{"formula": "triclinic CaAs₂P", "sg": "No. 2", "xc": "r²SCAN+rVV10", "energy above competing phases [meV/atom]": 25, "states at Fermi level [per eV per atom]": 0.01}
{"formula": "monoclinic Fe₃CrO₆", "sg": "No. 8", "xc": "r²SCAN+U", "energy above competing phases [meV/atom]": 48}
{"formula": "Ag4Cu5O10", "sg": "P-1", "xc": "DFT-r2SCAN", "energy above competing phases [meV/atom]": 43}
{"formula": "SrSc2Pt3", "sg": "P4/mmm", "xc": "DFT-r2SCAN", "remark": "with spin-orbit coupling", "energy above competing phases [meV/atom]": 31}
{"formula": "hexagonal Zr₃Nb₂Sn₃", "sg": "No. 193", "xc": "DFT-r2SCAN", "energy above competing phases [meV/atom]": 4, "states at Fermi level [per eV per atom]": 0.66}
{"formula": "cubic Na₄Ga₃Ti₃O₁₂I", "sg": "No. 218", "xc": "DFT-r2SCAN", "energy above competing phases [meV/atom]": 30}
{"formula": "monoclinic In₂HfS₃", "sg": "No. 11", "xc": "DFT-r2SCAN", "remark": "with spin-orbit coupling", "energy above competing phases [meV/atom]": 32}
{"formula": "trigonal HgAl₂S₃", "sg": "No. 164", "xc": "DFT-r2SCAN", "remark": "with spin-orbit coupling", "energy above competing phases [meV/atom]": 45}